Calculated properties

Task: estimate the DFT (r2SCAN) result for TiCuZn2 [F-43m].
Answer: energy above hull (E_hull) 52 meV per atom, E_coh 3.06 eV per atom, DOS(EF) 0.44 per eV per atom, band-structure Sommerfeld coefficient γ_band 4.12 mJ/(mol K²) and calculated density 7.37 g/cm³

Task: estimate the DFT (r2SCAN) result for Au-doped Pd3Bi (Au on 12/24 Pd sites) (remark: it fails the test of stability).
Answer: excess volume relative to the pure elements -11.3 %, ΔHf -0.126 eV/atom and E_hull (compound itself excluded from the hull) 0.053 eV/atom

Q: What does DFT (r2SCAN) give for Ho6Ni2Ga [Immm]?
A: The energy above hull (E_hull) is 2 meV per atom, the DOS(EF) is 0.80 per eV per atom, the band-structure Sommerfeld coefficient γ_band is 17.01 mJ/(mol K²) and the calculated density is 9.14 g/cm³.

Q: What does DFT (r2SCAN) give for NbO2 [I41/amd]?
A: The energy above hull (E_hull) is 72 meV per atom, the E_coh is 6.76 eV per atom, the DOS(EF) is 0.24 per eV per atom, the band-structure Sommerfeld coefficient γ_band is 1.68 mJ/(mol K²) and the calculated density is 5.85 g/cm³.
In the lab, NbO2 (I41/a) shows a density of 5.9 g/cm³ (single crystal, 293 K). In the lab, NbO2 (tetragonal, I41/a) shows a cohesive energy of 6.9272 eV per atom (0 K).